Simulation summary

[DFT-HSE06] Y2AsO2 in I4/mmm: unit-cell volume = 181.4 Å³, number of atoms in the cell = 10
[DFT-PBEsol] Ta5Sn in #65: unit-cell volume = 217.0 Å³, number of formula units Z = 2
[DFT-PBEsol] CuCoS2 in #194: unit-cell volume = 124.2 Å³, number of formula units Z = 2, volume per atom = 15.52 Å³
[DFT-r2SCAN] NbTa2VC3 in R3m: unit-cell volume (hexagonal axes) = 247.5 Å³, number of formula units Z = 3